Computed values

According to r2SCAN, La2Au4Sn3Ge (space group P-4m2) has an energy above hull of 20 meV/atom, a cohesive energy of 4.16 eV/atom, a states at Fermi level of 0.37 per eV per atom, an unenhanced Sommerfeld coefficient of 8.7 mJ/(mol K²), a density of 10.46 g/cm³ and a formation energy with spin-orbit coupling of -0.657 eV/atom.